[r2SCAN] Y4Rh9Ge5 in R-3m: elastic constant (C11) = 277 GPa, elastic constant (C12) = 89.7 GPa, elastic constant (C13) = 113 GPa, elastic constant (C33) = 313 GPa, elastic constant (C44) = 63.9 GPa, elastic constant (C14) = 7.5 GPa
[r²SCAN+U] Zr2MoO6 in P-1: elastic constant (C45) = -3.3 GPa, elastic constant (C46) = -0.3 GPa, elastic constant (C56) = -9.9 GPa
[r²SCAN+U] SrLaNiO4 in I4mm: elastic constant (C11) = 261 GPa, elastic constant (C12) = 62.6 GPa, elastic constant (C13) = 107 GPa, elastic constant (C33) = 248 GPa, elastic constant (C44) = 77.0 GPa, elastic constant (C66) = 71.0 GPa
[r2SCAN] Ca8Ir2Ga in C2/m (remark: elastically unstable): elastic constant (C44) = 12.0 GPa, elastic constant (C55) = 17.6 GPa, elastic constant (C66) = -1.0 GPa, elastic constant (C15) = -3.7 GPa, elastic constant (C25) = -1.6 GPa, elastic constant (C35) = 0.1 GPa